Calculated properties

When hexagonal SnIn2Cu6Sb (P-6m2) is calculated with PET-OMat-S (machine-learned potential) (remark: without LO-TO splitting), the ω_max(Γ) is 217 cm-1.
We ran PBEsol on cubic Ga2IrCu (Fm-3m) (remark: without LO-TO splitting) and found that its ω_max(Γ) is 188 cm-1.
We ran r2SCAN+rVV10 on monoclinic Bi2Ba2O2S3 (C2/m) (remark: without LO-TO splitting) and found that its ω_max(Γ) is 569 cm-1.
When monoclinic KNbO8P2 (P2_1/c) is calculated with r2SCAN (remark: without LO-TO splitting), the ω_max(Γ) is 1291 cm-1.